r2SCAN+rVV10 gives Bi3SnSr3 (Pnma) a Sn 5s PDOS per atom integrated over occupied states of 1.6, a tin 5s band centre (filled states only, Fermi level at zero) of -7.59 eV, a Sn 5p PDOS per atom integrated over occupied states of 2.6, a Bi 6s PDOS per atom integrated over occupied states of 1.8, a bismuth 6s band centre (filled states only, Fermi level at zero) of -10.95 eV and a Bi 6p PDOS per atom integrated over occupied states of 4.3.
r2SCAN+U gives Fe12Co2Zn3O24 (Imm2) a Zn 3d PDOS per atom integrated over occupied states of 9.9, a VBM-referenced center of mass of the occupied Zn 3d partial DOS of -4.81 eV, a Co 3d PDOS per atom integrated over occupied states of 6.9, a VBM-referenced center of mass of the occupied Co 3d partial DOS of -4.65 eV, a Fe 3d PDOS per atom integrated over occupied states of 5.6 and a VBM-referenced center of mass of the occupied Fe 3d partial DOS of -5.97 eV.
r2SCAN+U gives CuGeO3 (P-1) a Cu 3d PDOS per atom integrated over occupied states of 9.2, a VBM-referenced center of mass of the occupied Cu 3d partial DOS of -3.14 eV, a Ge 4s PDOS per atom integrated over occupied states of 0.5, a VBM-referenced center of mass of the occupied Ge 4s partial DOS of -7.87 eV, a Ge 4p PDOS per atom integrated over occupied states of 1.0 and a VBM-referenced center of mass of the occupied Ge 4p partial DOS of -4.74 eV.
r2SCAN+rVV10 predicts that C6H10BF4N3O2 (P21) has a C 2p PDOS per atom integrated over occupied states of 2.6, a VBM-referenced center of mass of the occupied C 2p partial DOS of -5.22 eV, a H 1s PDOS per atom integrated over occupied states of 0.6, a VBM-referenced center of mass of the occupied H 1s partial DOS of -6.65 eV, a B 2p PDOS per atom integrated over occupied states of 0.8 and a VBM-referenced center of mass of the occupied B 2p partial DOS of -6.48 eV.
r2SCAN gives NdAsO4 (I41/a) an O 2p PDOS per atom integrated over occupied states of 4.9 and a VBM-referenced center of mass of the occupied O 2p partial DOS of -2.09 eV.
r2SCAN+rVV10 gives C16H12BrClO2S (P-1) a C 2p PDOS per atom integrated over occupied states of 2.7, a VBM-referenced center of mass of the occupied C 2p partial DOS of -4.80 eV, a H 1s PDOS per atom integrated over occupied states of 0.7, a VBM-referenced center of mass of the occupied H 1s partial DOS of -5.34 eV, an O 2p PDOS per atom integrated over occupied states of 4.4 and a VBM-referenced center of mass of the occupied O 2p partial DOS of -3.98 eV.
r2SCAN+rVV10 gives C10H12INO6S (P1) a C 2p PDOS per atom integrated over occupied states of 2.8, a VBM-referenced center of mass of the occupied C 2p partial DOS of -4.34 eV, a H 1s PDOS per atom integrated over occupied states of 0.7, a VBM-referenced center of mass of the occupied H 1s partial DOS of -4.89 eV, an O 2p PDOS per atom integrated over occupied states of 4.7 and a VBM-referenced center of mass of the occupied O 2p partial DOS of -2.73 eV.
r2SCAN gives Al4Au3La (P4/mmm) a La 5d PDOS per atom integrated over occupied states of 2.1, a lanthanum 5d band centre (filled states only, Fermi level at zero) of -2.39 eV, a La 4f PDOS per atom integrated over occupied states of 0.2, a lanthanum 4f band centre (filled states only, Fermi level at zero) of -1.79 eV, an Au 5d PDOS per atom integrated over occupied states of 9.5 and a gold 5d band centre (filled states only, Fermi level at zero) of -5.73 eV.
r2SCAN+U gives FeV2P3O12 (P-1) an O 2p PDOS per atom integrated over occupied states of 5.0 and a VBM-referenced center of mass of the occupied O 2p partial DOS of -4.85 eV.
r2SCAN predicts that LiSH (Pmc21) has a H 1s PDOS per atom integrated over occupied states of 0.5, a VBM-referenced center of mass of the occupied H 1s partial DOS of -4.29 eV, a S 3p PDOS per atom integrated over occupied states of 5.0 and a VBM-referenced center of mass of the occupied S 3p partial DOS of -1.77 eV.
r2SCAN+rVV10 gives C9H5NO3 (Pbcn) a N 2p PDOS per atom integrated over occupied states of 2.3 and a VBM-referenced center of mass of the occupied N 2p partial DOS of -6.94 eV.
r2SCAN predicts that LaNi2SnN (Cmcm) has a La 5d PDOS per atom integrated over occupied states of 1.9, a lanthanum 5d band centre (filled states only, Fermi level at zero) of -2.74 eV, a La 4f PDOS per atom integrated over occupied states of 0.2, a lanthanum 4f band centre (filled states only, Fermi level at zero) of -1.97 eV, a Ni 3d PDOS per atom integrated over occupied states of 8.8 and a nickel 3d band centre (filled states only, Fermi level at zero) of -1.89 eV.
r2SCAN+rVV10 predicts that VAuCs2S4 (Fddd) has a Cs 5p PDOS per atom integrated over occupied states of 6.0, a VBM-referenced center of mass of the occupied Cs 5p partial DOS of -8.35 eV, an Au 5d PDOS per atom integrated over occupied states of 9.4, a VBM-referenced center of mass of the occupied Au 5d partial DOS of -4.03 eV, a V 3d PDOS per atom integrated over occupied states of 3.8 and a VBM-referenced center of mass of the occupied V 3d partial DOS of -2.87 eV.
r2SCAN+rVV10 predicts that TlSnBr2F (P21/m) has a Tl 6s PDOS per atom integrated over occupied states of 1.9, a VBM-referenced center of mass of the occupied Tl 6s partial DOS of -3.41 eV, a Tl 6p PDOS per atom integrated over occupied states of 0.5, a VBM-referenced center of mass of the occupied Tl 6p partial DOS of -3.05 eV, a Sn 5s PDOS per atom integrated over occupied states of 1.8 and a VBM-referenced center of mass of the occupied Sn 5s partial DOS of -4.54 eV.
r2SCAN gives Sc3Se (I-4) a Sc 3d PDOS per atom integrated over occupied states of 2.0, a scandium 3d band centre (filled states only, Fermi level at zero) of -1.18 eV, a Se 4p PDOS per atom integrated over occupied states of 4.6 and a selenium 4p band centre (filled states only, Fermi level at zero) of -5.28 eV.
r2SCAN predicts that V5Al8 (Fmm2) has a V 3d PDOS per atom integrated over occupied states of 4.0, a vanadium 3d band centre (filled states only, Fermi level at zero) of -1.51 eV, an Al 3p PDOS per atom integrated over occupied states of 2.3 and an aluminum 3p band centre (filled states only, Fermi level at zero) of -3.50 eV.